DFT results

Holes in orthorhombic GeS (Pnma) was studied in r2SCAN + spin-orbit coupling, where its absolute Seebeck coefficient S(T = 600 K) at doping level N = 1e+18 cm⁻³ equals 633 μV/K, its absolute Seebeck coefficient S(T = 600 K) at doping level N = 1e+19 cm⁻³ equals 436 μV/K, its absolute Seebeck coefficient S(T = 600 K) at doping level N = 1e+20 cm⁻³ equals 249 μV/K and its absolute Seebeck coefficient S(T = 600 K) at doping level N = 1e+21 cm⁻³ equals 119 μV/K.
Within HSE06 + spin-orbit coupling, n-type carriers in gallium(II) sulfide (R-3m, No. 166) is found to have an absolute Seebeck coefficient S(T = 600 K) at doping level N = 1e+18 cm⁻³ of -627 μV/K, an absolute Seebeck coefficient S(T = 600 K) at doping level N = 1e+19 cm⁻³ of -429 μV/K, an absolute Seebeck coefficient S(T = 600 K) at doping level N = 1e+20 cm⁻³ of -237 μV/K and an absolute Seebeck coefficient S(T = 600 K) at doping level N = 1e+21 cm⁻³ of -90 μV/K.
Hole-type charge carriers in Ba3Sc2O5Se (P4/mmm, No. 123) was studied in HSE06 + spin-orbit coupling, where its absolute Seebeck coefficient S(T = 600 K) at doping level N = 1e+18 cm⁻³ equals 618 μV/K, its absolute Seebeck coefficient S(T = 600 K) at doping level N = 1e+19 cm⁻³ equals 420 μV/K, its absolute Seebeck coefficient S(T = 600 K) at doping level N = 1e+20 cm⁻³ equals 230 μV/K and its absolute Seebeck coefficient S(T = 600 K) at doping level N = 1e+21 cm⁻³ equals 108 μV/K.
Within HSE06 + spin-orbit coupling, holes in CaCdSn (P-62m) is found to have an absolute Seebeck coefficient S(T = 600 K) at doping level N = 1e+18 cm⁻³ of -90 μV/K, an absolute Seebeck coefficient S(T = 600 K) at doping level N = 1e+19 cm⁻³ of -89 μV/K, an absolute Seebeck coefficient S(T = 600 K) at doping level N = 1e+20 cm⁻³ of -62 μV/K and an absolute Seebeck coefficient S(T = 600 K) at doping level N = 1e+21 cm⁻³ of 37 μV/K.
Hole-type charge carriers in NaAu(SO4)2 (P2_1/c, No. 14) was studied in HSE06 + spin-orbit coupling (remark: The holes are so heavy that they may hop rather than move in bands, which the calculation assumes), where its absolute Seebeck coefficient S(T = 600 K) at doping level N = 1e+18 cm⁻³ equals 804 μV/K, its absolute Seebeck coefficient S(T = 600 K) at doping level N = 1e+19 cm⁻³ equals 606 μV/K, its absolute Seebeck coefficient S(T = 600 K) at doping level N = 1e+20 cm⁻³ equals 407 μV/K and its absolute Seebeck coefficient S(T = 600 K) at doping level N = 1e+21 cm⁻³ equals 210 μV/K.
N-type carriers in lead metavanadate (C2/m, No. 12) was studied in HSE06 + spin-orbit coupling (remark: The electrons are so heavy that they may hop rather than move in bands, which the calculation assumes), where its absolute Seebeck coefficient S(T = 600 K) at doping level N = 1e+18 cm⁻³ equals -828 μV/K, its absolute Seebeck coefficient S(T = 600 K) at doping level N = 1e+19 cm⁻³ equals -630 μV/K, its absolute Seebeck coefficient S(T = 600 K) at doping level N = 1e+20 cm⁻³ equals -431 μV/K and its absolute Seebeck coefficient S(T = 600 K) at doping level N = 1e+21 cm⁻³ equals -232 μV/K.
Within HSE06, n-type carriers in erbium(III) chloride (C2/m, No. 12) is found to have an absolute Seebeck coefficient S(T = 600 K) at doping level N = 1e+18 cm⁻³ of -711 μV/K, an absolute Seebeck coefficient S(T = 600 K) at doping level N = 1e+19 cm⁻³ of -513 μV/K, an absolute Seebeck coefficient S(T = 600 K) at doping level N = 1e+20 cm⁻³ of -318 μV/K and an absolute Seebeck coefficient S(T = 600 K) at doping level N = 1e+21 cm⁻³ of -139 μV/K.
N-type carriers in lead uranate (Pbcm, No. 57) was studied in HSE06 + spin-orbit coupling, where its absolute Seebeck coefficient S(T = 600 K) at doping level N = 1e+18 cm⁻³ equals -761 μV/K, its absolute Seebeck coefficient S(T = 600 K) at doping level N = 1e+19 cm⁻³ equals -563 μV/K, its absolute Seebeck coefficient S(T = 600 K) at doping level N = 1e+20 cm⁻³ equals -365 μV/K and its absolute Seebeck coefficient S(T = 600 K) at doping level N = 1e+21 cm⁻³ equals -171 μV/K.
Electrons in BaMgTe2O7 (Ama2) was studied in HSE06 + spin-orbit coupling, where its absolute Seebeck coefficient S(T = 600 K) at doping level N = 1e+18 cm⁻³ equals -632 μV/K, its absolute Seebeck coefficient S(T = 600 K) at doping level N = 1e+19 cm⁻³ equals -434 μV/K, its absolute Seebeck coefficient S(T = 600 K) at doping level N = 1e+20 cm⁻³ equals -237 μV/K and its absolute Seebeck coefficient S(T = 600 K) at doping level N = 1e+21 cm⁻³ equals -59 μV/K.
Within HSE06 + spin-orbit coupling, hole-type charge carriers in gold aluminum telluride (AuAlTe2) (Ibam, No. 72) is found to have an absolute Seebeck coefficient S(T = 600 K) at doping level N = 1e+18 cm⁻³ of 482 μV/K, an absolute Seebeck coefficient S(T = 600 K) at doping level N = 1e+19 cm⁻³ of 287 μV/K, an absolute Seebeck coefficient S(T = 600 K) at doping level N = 1e+20 cm⁻³ of 121 μV/K and an absolute Seebeck coefficient S(T = 600 K) at doping level N = 1e+21 cm⁻³ of 48 μV/K.
Within r2SCAN + spin-orbit coupling, holes in BaSr5S6 (C2/m) is found to have an absolute Seebeck coefficient S(T = 600 K) at doping level N = 1e+18 cm⁻³ of 676 μV/K, an absolute Seebeck coefficient S(T = 600 K) at doping level N = 1e+19 cm⁻³ of 479 μV/K, an absolute Seebeck coefficient S(T = 600 K) at doping level N = 1e+20 cm⁻³ of 288 μV/K and an absolute Seebeck coefficient S(T = 600 K) at doping level N = 1e+21 cm⁻³ of 133 μV/K.
Electrons in NdRh3C (Pm-3m) was studied in HSE06, where its absolute Seebeck coefficient S(T = 600 K) at doping level N = 1e+18 cm⁻³ equals -8 μV/K, its absolute Seebeck coefficient S(T = 600 K) at doping level N = 1e+19 cm⁻³ equals -8 μV/K, its absolute Seebeck coefficient S(T = 600 K) at doping level N = 1e+20 cm⁻³ equals -9 μV/K and its absolute Seebeck coefficient S(T = 600 K) at doping level N = 1e+21 cm⁻³ equals -11 μV/K.